Simulation summary

D022 NbPd₃ (No. 139)
functional: DFT (r2SCAN)
CV,m at 50 K: 29.2 J/(mol K)
CV,m at 100 K: 68.4 J/(mol K)
CV,m at 200 K: 90.4 J/(mol K)
CV,m at 298 K: 95.2 J/(mol K)
CV,m at 600 K: 98.8 J/(mol K)
CV,m at 1000 K: 99.2 J/(mol K)

O₉P₂SiV (No. 130)
functional: r2SCAN+U
CV,m at 50 K: 27 J/(mol K)
CV,m at 100 K: 74 J/(mol K)
CV,m at 200 K: 150 J/(mol K)
CV,m at 298 K: 199 J/(mol K)
CV,m at 600 K: 272 J/(mol K)
CV,m at 1000 K: 303 J/(mol K)